Computed values

- Ba3Pb5 (Cmcm, orthorhombic), Ag atom occupying a Pb lattice site (11-fold site), site fraction 1/20: r2SCAN meta-GGA lattice constant a 11.24 Å, lattice constant b 9.220 Å, lattice constant c 11.48 Å, mean distance from the doped site to its 11 nearest neighbours 3.579 Å, change in volume per atom -0.565 %
- HfWO4 (P4/nmm): r2SCAN meta-GGA lattice constant a 3.548 Å, lattice constant c 9.793 Å, density 11.48 g/cm³, mean distance to the nearest neighbour 2.148 Å, shortest distance between two atoms 2.135 Å
- Ba2In5Al3 (P-4m2, tetragonal): r2SCAN meta-GGA lattice constant a 4.840 Å, lattice constant c 11.74 Å, density 5.612 g/cm³, mean distance to the nearest neighbour 2.984 Å, shortest distance from Al to its first shell of neighbours 2.734 Å, longest distance from Al to its first shell of neighbours 2.804 Å
- K3Nb2AsSe11 (Cc, monoclinic): HSEsol lattice constant a 14.853 Å, lattice constant b 13.003 Å, lattice constant c 9.849 Å, cell angle β 99.79 degrees